We ran r2SCAN meta-GGA on MoCrAl<sub>2</sub>B<sub>2</sub> (Amm2, #38) and found that its ρ<sub>calc</sub> is 5.69 g/cm3, its signed distance to the hull of all other phases (positive above) is 31 meV atom⁻¹, its E<sub>coh</sub> per atom is 5.15 eV/atom and its total DOS at the Fermi energy is 0.24 per eV per atom.
We ran r2SCAN+U+rVV10 on orthorhombic GdMnO<sub>3</sub> and found that its ρ<sub>calc</sub> is 7.49 g/cm3 and its signed distance to the hull of all other phases (positive above) is -56 meV atom⁻¹.
When Cu<sub>6</sub>TaO<sub>8</sub> (I422, #97) is calculated with r2SCAN meta-GGA, the ρ<sub>calc</sub> is 6.02 g/cm3.
We ran r2SCAN0 on RbSr23Zr4O32 (Cmmm) and found that its ρ<sub>calc</sub> is 4.76 g/cm3 and its signed distance to the hull of all other phases (positive above) is 54 meV atom⁻¹.
When In<sub>3</sub>AlSb<sub>4</sub> (P-43m, #215) is calculated with r2SCAN+rVV10, the ρ<sub>calc</sub> is 5.47 g/cm3, the signed distance to the hull of all other phases (positive above) is 201 meV atom⁻¹, the E<sub>coh</sub> per atom is 2.87 eV/atom and the total DOS at the Fermi energy is 0.15 per eV per atom.
We ran r2SCAN+rVV10 on Ag<sub>2</sub>TaSbO<sub>6</sub> (P2<sub>1</sub>/c, #14) and found that its ρ<sub>calc</sub> is 8.60 g/cm3, its signed distance to the hull of all other phases (positive above) is 25 meV atom⁻¹ and its E<sub>coh</sub> per atom is 5.17 eV/atom.
We ran r2SCAN meta-GGA on KSiO<sub>2</sub>H (Cmcm, #63) and found that its ρ<sub>calc</sub> is 1.441 g/cm3, its mean nearest-neighbour (NN) spacing is 1.741 Å, its lattice parameter a is 6.554 Å, its length of lattice vector c is 7.461 Å and its avg. NN distance at the Si site (3 neighbors) is 1.526 Å.
We ran r2SCAN meta-GGA on Li<sub>2</sub>Pt (P6/mmm, #191) and found that its ρ<sub>calc</sub> is 8.66 g/cm3, its signed distance to the hull of all other phases (positive above) is -53 meV atom⁻¹, its E<sub>coh</sub> per atom is 3.50 eV/atom and its total DOS at the Fermi energy is 0.22 per eV per atom.
When SrAl2S2Se2 (Cccm) is calculated with r2SCAN meta-GGA, the ρ<sub>calc</sub> is 3.389 g/cm3, the mean nearest-neighbour (NN) spacing is 2.431 Å, the lattice parameter a is 6.094 Å, the b-axis lattice constant is 10.75 Å, the length of lattice vector c is 10.88 Å and the avg. NN distance at the Al site (4 neighbors) is 2.333 Å.
We ran r2SCAN+rVV10 on non-crystalline La<sub>0.5</sub>Hf<sub>0.4</sub>Pb<sub>0.1</sub>O<sub>x</sub> (remark: a learned potential made the glass) and found that its density d is 7.67 g/cm3.
When non-crystalline AlLaO<sub>x</sub> (Al:La = 78:22) is calculated with r2SCAN+rVV10 (remark: a learned potential made the glass), the density d is 4.04 g/cm3.
When TaNbZn<sub>6</sub> (P4/mmm, #123) is calculated with r2SCAN meta-GGA, the ρ<sub>calc</sub> is 9.369 g/cm3, the mean nearest-neighbour (NN) spacing is 2.752 Å, the lattice parameter a is 3.895 Å, the length of lattice vector c is 7.784 Å and the avg. NN distance at the Ta site (12 neighbors) is 2.752 Å.
When RbLiTiF<sub>6</sub> (P2<sub>1</sub>/c, #14) is calculated with r2SCAN meta-GGA, the ρ<sub>calc</sub> is 3.32 g/cm3, the signed distance to the hull of all other phases (positive above) is 1 meV atom⁻¹ and the E<sub>coh</sub> per atom is 4.89 eV/atom.
When non-crystalline aluminum silicon oxynitride (Al<sub>0.77</sub>Si<sub>0.23</sub>O<sub>1.175</sub>N<sub>0.294</sub>) is calculated with r2SCAN+rVV10 (remark: a learned potential made the glass), the volumetric mass density is 3.035 g/cm3, the Young's modulus of elasticity is 160 GPa, the mean number of nearest neighbours around a cation is 4.36, the average distance between bonded atoms is 1.798 Å and the per-atom formation energy is -2.73 eV/atom.
When Sr3(AsO4)2 (R-3m) is calculated with r2SCAN+rVV10, the ρ<sub>calc</sub> is 5.04 g/cm3, the signed distance to the hull of all other phases (positive above) is -174 meV atom⁻¹ and the E<sub>coh</sub> per atom is 5.26 eV/atom.
We ran r2SCAN meta-GGA on Sr5GeAs2 (Cmcm) and found that its ρ<sub>calc</sub> is 4.19 g/cm3, its signed distance to the hull of all other phases (positive above) is 22 meV atom⁻¹, its E<sub>coh</sub> per atom is 3.39 eV/atom and its total DOS at the Fermi energy is 0.02 per eV per atom.
When BaLaO<sub>2</sub> (Fd-3m, #227) is calculated with r2SCAN meta-GGA, the ρ<sub>calc</sub> is 6.78 g/cm3, the signed distance to the hull of all other phases (positive above) is 65 meV atom⁻¹, the E<sub>coh</sub> per atom is 5.85 eV/atom and the total DOS at the Fermi energy is 0.35 per eV per atom.
We ran r2SCAN meta-GGA on YPd2In2 (P21/m) and found that its ρ<sub>calc</sub> is 8.29 g/cm3, its signed distance to the hull of all other phases (positive above) is 34 meV atom⁻¹, its E<sub>coh</sub> per atom is 4.17 eV/atom and its total DOS at the Fermi energy is 0.35 per eV per atom.
We ran r2SCAN meta-GGA on Cd<sub>3</sub>Zn<sub>3</sub>S<sub>2</sub>Te<sub>2</sub>Se<sub>2</sub> (Pm, #6) and found that its ρ<sub>calc</sub> is 5.294 g/cm3, its mean nearest-neighbour (NN) spacing is 2.488 Å, its lattice parameter a is 7.265 Å, its b-axis lattice constant is 4.201 Å, its length of lattice vector c is 10.39 Å and its cell angle beta (conventional cell) is 90.03 deg.
We ran r2SCAN+rVV10 on Cd<sub>2</sub>TeSe (P-4m2, #115) and found that its ρ<sub>calc</sub> is 5.71 g/cm3, its signed distance to the hull of all other phases (positive above) is 15 meV atom⁻¹ and its E<sub>coh</sub> per atom is 2.57 eV/atom.
When non-crystalline silicon strontium tantalum oxynitride (Si<sub>0.71</sub>Sr<sub>0.19</sub>Ta<sub>0.1</sub>O<sub>1.07</sub>N<sub>0.527</sub>) is calculated with a learned potential, the volumetric mass density is 3.620 g/cm3, the number density is 71.518 atoms/nm³ and the mean cation co-ordination number is 4.680.
We ran r2SCAN meta-GGA on Ti<sub>5</sub>Hg<sub>2</sub>C<sub>3</sub> (R-3m, #166) and found that its ρ<sub>calc</sub> is 8.14 g/cm3, its signed distance to the hull of all other phases (positive above) is -14 meV atom⁻¹, its E<sub>coh</sub> per atom is 5.48 eV/atom and its total DOS at the Fermi energy is 0.37 per eV per atom.
When MnNiSi<sub>2</sub> (P2<sub>1</sub>, #4) is calculated with r2SCAN meta-GGA, the ρ<sub>calc</sub> is 6.26 g/cm3, the signed distance to the hull of all other phases (positive above) is 32 meV atom⁻¹, the E<sub>coh</sub> per atom is 4.68 eV/atom and the total DOS at the Fermi energy is 0.18 per eV per atom.
We ran r2SCAN+rVV10 on K<sub>2</sub>NpPu<sub>2</sub>S<sub>6</sub> (C2/m, #12) and found that its ρ<sub>calc</sub> is 5.23 g/cm3.
We ran r2SCAN meta-GGA on CuPd5Te8 (F-43m) and found that its ρ<sub>calc</sub> is 7.60 g/cm3, its signed distance to the hull of all other phases (positive above) is 29 meV atom⁻¹, its E<sub>coh</sub> per atom is 3.33 eV/atom and its total DOS at the Fermi energy is 0.61 per eV per atom.
When Sc<sub>2</sub>FeC<sub>2</sub> (C2/m, #12) is calculated with r2SCAN meta-GGA, the ρ<sub>calc</sub> is 4.21 g/cm3, the signed distance to the hull of all other phases (positive above) is 34 meV atom⁻¹, the E<sub>coh</sub> per atom is 6.04 eV/atom and the total DOS at the Fermi energy is 0.35 per eV per atom.
We ran r2SCAN+rVV10 on Cs<sub>3</sub>BiS<sub>4</sub> (Pnma, #62) and found that its ρ<sub>calc</sub> is 4.38 g/cm3 and its E<sub>coh</sub> per atom is 3.17 eV/atom.
We ran r2SCAN+rVV10 on Nb<sub>2</sub>Se<sub>9</sub> (C2/c, #15) and found that its ρ<sub>calc</sub> is 5.22 g/cm3.
We ran GGA-PBEsol on LiHfNO (Pmmn, #59) and found that its ρ<sub>calc</sub> is 8.529 g/cm3, its mean nearest-neighbour (NN) spacing is 2.119 Å, its lattice parameter a is 3.159 Å, its b-axis lattice constant is 4.269 Å, its length of lattice vector c is 6.220 Å and its avg. NN distance at the Hf site (6 neighbors) is 2.145 Å.
When Sr<sub>5</sub>V<sub>3</sub>O<sub>12</sub>(O<sub>2</sub>) (P6<sub>3</sub>/m, #176) is calculated with r2SCAN meta-GGA, the ρ<sub>calc</sub> is 4.17 g/cm3.
When Ga<sub>4</sub>Si (I4<sub>1</sub>/a, #88) is calculated with r2SCAN meta-GGA, the ρ<sub>calc</sub> is 5.41 g/cm3, the signed distance to the hull of all other phases (positive above) is 227 meV atom⁻¹, the E<sub>coh</sub> per atom is 2.98 eV/atom and the total DOS at the Fermi energy is 0.25 per eV per atom.
When BaTiTe<sub>3</sub> (P6<sub>3</sub>/mmc, #194) is calculated with r2SCAN+rVV10 (remark: elastically unstable), the ρ<sub>calc</sub> is 5.93 g/cm3.